Calculated properties

At the r2SCAN meta-GGA level, the (103) surface of Co2CeGe2 in I4/mmm (Co termination above Ge) shows an on-site magnetic moment μ of the outermost Co atoms of 0.54 Bohr magnetons and an on-site magnetic moment μ of the outermost Ce atoms of 0.92 Bohr magnetons.
At the r²SCAN with HSE06's shift level, a-Al33.9Si5.1O61 (remark: a learned potential made the glass) shows a theoretical Tauc gap of 5.766 eV and a refractive index at a wavelength of 633 nm of 1.651.
At the r2SCAN meta-GGA level, Al4Zn3AgCa2 in P-4m2 shows an average Ca Bader charge of 1.38 e, an average Ag Bader charge of -1.41 e, an average Zn Bader charge of -1.41 e and an average Al Bader charge of 0.72 e.
According to r2SCAN meta-GGA, CuPt3Ba2Ge4 in P-4m2 has a bare Drude plasma energy of 4.32 eV, a smallest eigenvalue of the unscreened plasma frequency tensor of 3.29 eV, an energy of the lowest plasmon mode of 12.54 eV, a plasmonic quality factor −ε1/ε2 at 633 nm of 0.55, a solar absorptance of an opaque sample of 40 % and a daylight transmission at 10 nm thickness of 35 %.
At the mTASK level, AlRbSe2O8 in P-3m1 (pressurized to 8 GPa) (remark: doubtful) shows a directionally averaged hole effective mass (harmonic mean) of 3.179 m_e.
According to HSE06 hybrid DFT, Zr_Al-Si_Al in 2H-AlN has a binding energy (positive = bound) for Fermi level at the valence band maximum of -0.48 eV, a binding energy (positive = bound) for Fermi level in the middle of the gap of -0.48 eV and a binding energy (positive = bound) for neutral defects of 1.09 eV.
At the r2SCAN meta-GGA level, AuCo2Y3 in P4/mmm shows an average Y Bader charge of 1.51 e, an average Co Bader charge of -1.47 e and an average Au Bader charge of -1.59 e.
At the r²SCAN+rVV10 level, CdI2 in R-3m shows an average Cd Bader charge of 0.90 e and an average I Bader charge of -0.45 e.
At the DD-RSH-CAM level, the V_O defect in KNa2O2H in I4mm (site 2a: 0 0 0.36) (remark: further charges may be stable) shows a (+2/+1) charge transition level above the VBM of 3.15 eV, a (+2/+1) charge transition level below the CBM of 2.99 eV, a (+1/0) charge transition level above the VBM of 4.20 eV and a (+1/0) charge transition level below the CBM of 1.94 eV.
According to r²SCAN with HSE06 band edges, the CoPt3–ZnO(0001) interface (remark: this method failed its lab check) has an n-type Schottky barrier of 0.87 eV and a p-type Schottky barrier of 1.63 eV.
At the r2SCAN meta-GGA level, the V_Ca^{×} defect in Sn2RhCa in Cmcm (Ca-rich conditions) shows a formation enthalpy of 2.6 eV.
At the r2SCAN meta-GGA level, Ir4Ti4LuGd in P4/nmm ((2,2) superlattice) shows a DOS near EF (about ±0.4 eV) of 0.787 states/eV per atom, a DOS spin polarization near EF of 2.11 % and a max. atomic spin moment ms of 7.322 Bohr magnetons.
At the r2SCAN meta-GGA level, CuGa2AsSe2 in I-4m2 (at 300 K) shows a κL ∥ a (within one 100 nm grain) of 5.4 W/mK, a b-axis lattice thermal conductivity of a single 100 nm grain of 5.4 W/mK and a lattice thermal conductivity along the c axis within a single 100 nm grain of 2.6 W/mK.
At the HSE06 hybrid DFT level, H_i-F_O in hafnon (HfSiO4) (remark: the host may rearrange around F_O–H_i(-2)) shows a total magnetization for charge state q = -2 of 0 Bohr magnetons.
At the r²SCAN shifted to the HSE06 gap level, CsK5Ru2O9 in Pnma shows a refractive index in the long-wavelength limit of 1.87, an ε∞ of 3.52, a RI at 589 nm of 2.03, a birefringence in the long-wavelength limit of 0.113, an optical birefringence at 589 nm of 0.263 and a direct absorption edge (α = 1 μm⁻¹) of 2.07 eV.
According to r2SCAN meta-GGA, Y2S3 in Pnma (remark: without LO-TO splitting) has a highest optical phonon frequency at Γ of 342 cm-1.
At the HSE06 hybrid DFT level, ZrSe in P4/nmm shows a volume per atom of 20 Å³ per atom.
At the r2SCAN meta-GGA level, In2Ag4MgLa in R-3m shows a C11 of 123 GPa, a C12 of 58.7 GPa, a C13 of 51.1 GPa, a C33 of 81.2 GPa, a C44 of 21.3 GPa and a C14 of -14.4 GPa.
At the r2SCAN meta-GGA level, SnPdRh in Pnma shows a Rh-site Vzz of 3.29 ×10²¹ V/m², an EFG asymmetry (Rh) of 0.02, a Pd-site Vzz of -4.25 ×10²¹ V/m², an EFG asymmetry (Pd) of 0.51, a Pd quadrupolar coupling constant CQ (absolute value) of 67.8 MHz and a highest NQR transition frequency for Pd of 19.4 MHz.
According to r²SCAN+U shifted to the HSE06 gap, MoYBa2O6 in P21/c has a theoretical offset of the absorption onset above the band gap of 0.68 eV, a direct absorption edge (α = 10 μm⁻¹) of 1.82 eV, a linear absorption coefficient (direct transitions, 589 nm) of 4.0 per μm and a maximum theoretical PV efficiency for a 0.5-micrometer-thick absorber (direct absorption only) of 10.0 %.
At the r2SCAN meta-GGA level, Fe3Mn2Mg5H20 in R3 shows a magnetic moment per atom of 0.2 μB per atom.
At the HSE06 hybrid DFT level, Ba2GeS4 in P21/m shows a theoretical energy band gap of 3.6 eV.
At the r2SCAN meta-GGA level, Li5AgIn4Al2Te12 in I-4 shows a theoretical energy band gap of 1.9 eV.
At the PET-MAD-S 1.6 (machine-learned potential) level, ZnY2BaSe5 in I4/mcm (remark: without LO-TO splitting) shows a highest optical phonon frequency at Γ of 274 cm-1.
At the GW (G0W0 from r²SCAN) level, BeLi2Si4C8 in Imm2 shows a theoretical energy band gap of 3.2 eV.
According to r²SCAN+rVV10, C4H12Cl3N4O2Rh in P-1 has an effective mass of holes at an angle of 3° to [01−1] of 5.1 m_e, an effective mass of holes at an angle of 4° to [011] of 6.4 m_e and a mh* (4° from a*) of 16 m_e.
At the TM level, RuSb in Pnma shows a DOS near EF (about ±0.4 eV) of 0.855 states/eV per atom.
At the r2SCAN meta-GGA level, IrRhY2 in Fm-3m shows a ΔHf of -0.9 eV atom⁻¹.
At the r2SCAN meta-GGA level, SmMg2H7 in P41212 shows a dominant Raman mode frequency of 622 cm-1, an area percentage of the strongest Raman peak of 15, a scattering efficiency of the most intense Raman band of 360 ×10⁻⁹ per cm per sr, a differential Raman cross section per unit volume summed over all lines of 2400 ×10⁻⁹ per cm per sr and an average electronic dielectric constant of 5.77.
At the HSE06 hybrid DFT level, C8H16N2O4 in P21 shows a theoretical energy band gap of 6.2 eV.
According to r²SCAN+rVV10, HfScYSe5 in Cmc21 has a magnetic moment per atom of 0.0 μB per atom.
At the r²SCAN+rVV10 level, La6Si2Te3S in C2/m shows a number of 5d electrons per lanthanum atom in filled states of 2.0, a La 5d-band center vs. EF (occupied states) of -2.63 eV, a number of 4f electrons per lanthanum atom in filled states of 0.2, a La 4f-band center vs. EF (occupied states) of -1.98 eV, a number of 3p electrons per silicon atom in filled states of 3.0 and a Si 3p-band center vs. EF (occupied states) of -1.32 eV.